At the r2SCAN level, Al1 Gd1 Pd1 in Pnma shows a ⟨q_Bader⟩(Gd) of 1.45 e, a ⟨q_Bader⟩(Pd) of -2.35 e and a ⟨q_Bader⟩(Al) of 0.90 e.
According to r2SCAN+rVV10, NiVSe3 in Ama2 has a ⟨q_Bader⟩(Ni) of 0.32 e, a ⟨q_Bader⟩(V) of 1.38 e and a ⟨q_Bader⟩(Se) of -0.57 e.